Formula & Space group & Method & Interlayer sliding barrier [meV/Å^2] & Energy barrier for interlayer sliding at the more resistant gap if two exist [meV/Å^2] \\
\hline
S$_2$Sn & P2$_1$/c, monoclinic & rev-vdW-DF2 & 2.99 & 2.99 \\